[PET-OMat-S (machine-learned potential)] Fe3GaSi2 (P6/mmm): mean atomic volume = 13 Å^3/atom
[SevenNet-l3i5 (machine-learned potential)] Ti3AlN2 MAX phase: mean atomic volume = 12 Å^3/atom
[r2SCAN+rVV10] Mg6Sb5 (R-3c): mean atomic volume = 28 Å^3/atom
[DFT (PBEsol)] V4CN3 (P2/m): mean atomic volume = 8 Å^3/atom
[PET-OMat-S (machine-learned potential)] Ru9Al (P-6m2), -0.5% biaxial strain in the (11-20) plane: mean atomic volume = 14 Å^3/atom
[r2SCAN meta-GGA] CsLiS (R-3m): mean atomic volume = 31 Å^3/atom
[r2SCAN meta-GGA] Be2SnGeP4 (I-4): mean atomic volume = 19 Å^3/atom
[r2SCAN meta-GGA] CaFe5Si3 (Cmcm): mean atomic volume = 15 Å^3/atom
[r2SCAN+rVV10] La6CP2Se3 (C2/m): mean atomic volume = 27 Å^3/atom
[r2SCAN meta-GGA] WAg (Pm-3m): mean atomic volume = 16 Å^3/atom
[vdW-DF-cx] Pb5SnTe6 (P-3m1): mean atomic volume = 33 Å^3/atom
[r2SCAN meta-GGA] Ba5Ir2O9 (P321): mean atomic volume = 17 Å^3/atom